First-principles data

Within r2SCAN meta-GGA, Rh3 Zn5 (#65) is found to have an energy above hull (E_hull) of 3 meV per atom, a cohesion energy of 3.39 eV atom⁻¹, a DOS at E_F of 0.25 per eV per atom, a γ_bare of 4.72 mJ/(mol K²) and a crystal density of 9.86 g cm⁻³.
La8CoIrPt2 (P2/m) was studied in r2SCAN meta-GGA, where its energy above hull (E_hull) equals 79 meV per atom, its cohesion energy equals 5.13 eV atom⁻¹, its DOS at E_F equals 0.70 per eV per atom, its γ_bare equals 19.7 mJ/(mol K²), its crystal density equals 7.46 g cm⁻³ and its energy of formation including the spin-orbit interaction equals -0.563 eV atom⁻¹.
Within r2SCAN meta-GGA, Al2 Mg5 Zn1 (#63) is found to have an energy above hull (E_hull) of 67 meV per atom, a cohesion energy of 2.13 eV atom⁻¹, a DOS at E_F of 0.39 per eV per atom, a γ_bare of 7.44 mJ/(mol K²) and a crystal density of 2.52 g cm⁻³.
Mg2CuAl3 (P63/mmc) was studied in r2SCAN meta-GGA, where its energy above hull (E_hull) equals 15 meV per atom, its cohesion energy equals 3.13 eV atom⁻¹, its DOS at E_F equals 0.34 per eV per atom, its γ_bare equals 4.74 mJ/(mol K²) and its crystal density equals 3.18 g cm⁻³.
Within r2SCAN meta-GGA, Ir1 Mg1 Pt1 Sc1 (#216) is found to have an energy above hull (E_hull) of 59 meV per atom, a cohesion energy of 5.59 eV atom⁻¹, a DOS at E_F of 0.26 per eV per atom, a γ_bare of 2.44 mJ/(mol K²), a crystal density of 11.83 g cm⁻³ and an energy of formation including the spin-orbit interaction of -0.934 eV atom⁻¹.
Ag3Zn (P63/mmc) was studied in r2SCAN meta-GGA, where its energy above hull (E_hull) equals 17 meV per atom, its cohesion energy equals 2.53 eV atom⁻¹, its DOS at E_F equals 0.24 per eV per atom, its γ_bare equals 2.24 mJ/(mol K²) and its crystal density equals 9.81 g cm⁻³.
Within r2SCAN meta-GGA, Ag6 Au1 In2 (#12) is found to have an energy above hull (E_hull) of 26 meV per atom, a cohesion energy of 2.90 eV atom⁻¹, a DOS at E_F of 0.27 per eV per atom, a γ_bare of 5.67 mJ/(mol K²), a crystal density of 10.86 g cm⁻³ and an energy of formation including the spin-orbit interaction of -0.079 eV atom⁻¹.
La3 Ni2 O6 (#139) was studied in r2SCAN meta-GGA, where its energy above hull (E_hull) equals 53 meV per atom, its cohesion energy equals 6.25 eV atom⁻¹, its DOS at E_F equals 0.14 per eV per atom, its γ_bare equals 3.6 mJ/(mol K²) and its crystal density equals 6.90 g cm⁻³.